Crystal & Space group & System & Theory & Remark & Result \\
\hline
monoclinic Y$_2$O$_3$ & - & +1.5% uniaxial strain along [100] & DFT-HSE06 & - & lowest ω$_{opt}$(Γ) (< 0 if imaginary) 92.88 cm-1 \\
O15 Ra4 Sr1 Zr5 & R$\bar{3}$m, no. 166 & - & DFT-r2SCAN & - & bulk modulus K 161 GPa \\
V2WRu3 & P4/mmm & - & DFT-r2SCAN & - & C$_{abs}$/V of a small sphere in water (400–700 nm) 7.0 μm²/μm³; C$_{abs}$/V of a small sphere in water (700–1350 nm) 2.9 μm²/μm³ \\
Ge1 Li1 Nb1 O5 & Pnma, no. 62 & - & DFT-r2SCAN & - & average Li Bader charge 0.91 e; average Ge Bader charge 2.52 e; average Nb Bader charge 2.89 e; average O Bader charge -1.27 e \\
CaPt(BO3)2 & R-3 & - & DFT-r2SCAN & - & phonon contribution to the Helmholtz free energy (T = 50 K) 101 meV/atom; phonon contribution to the Helmholtz free energy (T = 100 K) 100 meV/atom; phonon contribution to the Helmholtz free energy (T = 200 K) 94 meV/atom; phonon contribution to the Helmholtz free energy (T = 298 K) 82 meV/atom; phonon contribution to the Helmholtz free energy (T = 600 K) 16 meV/atom; phonon contribution to the Helmholtz free energy (T = 1000 K) -121 meV/atom \\
Cl10 La6 Os1 & P$\bar{1}$, no. 2 & - & r2SCAN+rVV10 & - & dE_g/dP 1.6 meV/GPa; theoretical band gap volume deformation potential -0.04 eV; theoretical slope of the minimum direct gap vs. ln(V/V$_0$) 0.43 eV; bulk modulus 25.8 GPa \\
B4 Co4 Y1 & P4$_2$/nmc, no. 137 & - & DFT-r2SCAN & - & Y RMS displacement per axis at 0 K 0.034 angstrom; Co RMS displacement per axis at 0 K 0.037 angstrom; B RMS displacement per axis at 0 K 0.059 angstrom \\
fcc Pt(111) on top of hexagonal PbI$_2$(0001) [4H polytype] & - & - & r2SCAN+rVV10 & this method failed a lab check: work of separation & interfacial work of separation 0.576 J m⁻² \\
In8 Mg1 Sn2 & P4/mmm, no. 123 & - & DFT-r2SCAN & - & In 5s contribution to N(E$_F$) in states per eV per In atom 0.13; In 5p contribution to N(E$_F$) in states per eV per In atom 0.33; Sn 5s contribution to N(E$_F$) in states per eV per Sn atom 0.093; Sn 5p contribution to N(E$_F$) in states per eV per Sn atom 0.37 \\
Ca1 Cu2 O3 & Pmmn, no. 59 & - & DFT-HSE06 & - & average DOS within approximately ±0.4 eV of the Fermi level 0.199 states/eV per atom \\
Ag1 La2 Mg4 Pt1 & Amm2, no. 38 & (110) surface plane, 5.8 Å film & vdW-DF2 & - & workfunction 2.9 eV \\
C1 Si5 & Imm2, no. 44 & - & optB88-vdW & - & average DOS within approximately ±0.4 eV of the Fermi level 0.062 states/eV per atom \\